Computed values

As measured, Cu3AsS4 (Pmn21) has a density of 4.463 g/cm³ (enargite, 299 K).
Q: What does r2SCAN give for enargite (Cu₃AsS₄)?
A: The density is 4.52 g/cm³ and the cohesive energy is 3.58 eV/atom.

Q: What does PBEsol give for AgMgAs (F4̄3m)?
A: The density of states within about 0.2 eV of the Fermi level is 0.109 states/eV per atom, the shear modulus (Hill average) is 12.99 GPa, the Young's modulus (Hill average) is 36.85 GPa, the elastic constant C11 is 79.20 GPa, the elastic constant C12 is 73.32 GPa and the elastic constant C44 is 30.64 GPa.

Q: What does PBEsol, harmonic give for BiCdSrH (P3m1) (element: Sr)?
A: The frequency of the lowest optical phonon at the zone's centre by PBEsol (negative if imaginary) is 87 cm⁻¹, the highest phonon at Γ without the LO shift by PBEsol is 1161 cm⁻¹, the lowest phonon among the waves that double the cell (negative if imaginary) by PBEsol is 22 cm⁻¹, the most imaginary phonon (negative, or 0 if there is none) by PBEsol is 0 cm⁻¹, the top of the phonon spectrum by PBEsol is 1227 cm⁻¹ and the mean phonon frequency by PBEsol is 250 cm⁻¹.

Task: estimate the r2SCAN result for LiCuBe (Imma).
Answer: density 3.82 g/cm³, cohesive energy 3.09 eV/atom and states at Fermi level 0.27 per eV per atom